murdochite-type Mg$_6$MnO$_8$ | r2SCAN+U | total magnetic moment per formula unit 0.00 μB
RuCo$_2$Cu (#44) | SCAN (remark: another spin order may be lower) | total magnetic moment 4.15 μB per formula unit
Co$_2$CCl$_2$ (#164) | LDA (VWN) (remark: another spin order may be lower) | magnetic moment 1.42 μB/formula unit
BaHfTeSe2 (Pnma) | r2SCAN+rVV10 | total magnetic moment 0.00 μB per formula unit
Mn$_3$Co$_3$AsSbP (#174) | PBE (remark: another spin order may be lower) | total magnetic moment 9.57 μB per formula unit
Mn$_2$Au$_3$ (#12) | r2SCAN | total magnetic moment 0.00 μB per formula unit
CaLaAlO$_4$ (#12) | HSE06 | total magnetic moment per formula unit 0.00 μB
YGaI (#164) | r2SCAN+D4 | total spin moment 0.00 μB per formula unit
TiMoPt$_6$ (#123) | HSE06 (remark: another spin order may be lower) | net moment 2.26 μB/formula unit
Ag$_2$Te$_3$S (#164) | r2SCAN+rVV10 | total spin moment per formula unit 0.00 μB
Fe$_2$InSnO$_6$ (#1) | r2SCAN+U | magnetic moment 1.0 μB/formula unit
SmBiMoO$_5$ (#2) | r2SCAN+rVV10 (remark: 4f moments left out) | total magnetization 0.00 μB per formula unit
CaY$_2$SnC (#123) | r2SCAN | total magnetic moment 0.00 μB per formula unit
Zn$_2$ScAlSeS$_4$ (#160) | optB86b-vdW | magnetic moment 0.00 μB/formula unit
MnZn$_2$InN (#123) | r2SCAN (remark: another spin order may be lower) | magnetic moment 3.58 μB/formula unit
La$_4$Ni$_2$ZnSn (#140) | r2SCAN (remark: the magnetic order is undecided) | magnetic moment 0.27 μB/formula unit
FeCoPd$_2$ (#119) | PBEsol (remark: another spin order may be lower) | total magnetic moment 5.43 μB/formula unit
δ-niobium dihydride | r2SCAN | total spin moment 0.00 μB per formula unit
AgCuGa$_2$O$_4$ (#187) | r2SCAN | net moment 0.00 μB/formula unit
TaVO4 (P-421m) | r2SCAN+rVV10 | magnetic moment 0.00 μB per formula unit
Tl$_2$AgAuCl$_4$ (#132) | r2SCAN+rVV10 | total spin moment 0.00 μB/formula unit
La$_{24}$DyGa$_7$O$_{48}$ (#8) | r2SCAN (remark: 4f moments left out) | magnetic moment per formula unit 0.00 μB
LuBO$_3$ (lutetium borate) (#8) | PBE | magnetic moment 0.00 μB/formula unit
Rh5Ga3 (Pbam) | PBE | magnetic moment per formula unit 0.00 μB